DFT results

Q: What does SG4 give for NiAs-type IrSn (under 6 GPa pressure)?
A: The density of states within about 0.2 eV of the Fermi energy is 0.376 states/eV per atom and the average Fermi velocity is 8.099 10⁵ m/s.